Computed values

Calculations on cubic DyAl in Pm-3m, cubic with PBEsol yield a ρ(300 K) for 8 nm × 8 nm wire of 45.1 μΩ cm. With PBEsol, we obtain for triclinic KHg in P-1, triclinic a ρ(300 K) for 8 nm × 8 nm wire of 65.4 μΩ cm.